Computed values

Q: What does PBE give for orthorhombic TiMnFe2Sb2 in Pmm2?
A: The net magnetic moment per formula unit is 0.00 μB.

Q: What does PBE give for orthorhombic Cr2TaNbO8 in Imm2 (remark: other calculations of this phase find no net moment)?
A: The net magnetic moment per formula unit is 6.0 μB.

Q: What does PBE0 give for NiSi16N31 in R3 (remark: the magnetic order is undecided)?
A: The net magnetic moment per formula unit is 1.00 μB.

Task: estimate the r2SCAN result for monoclinic La2CoMnO6 in C2/m.
Answer: net magnetic moment per formula unit 6.0 μB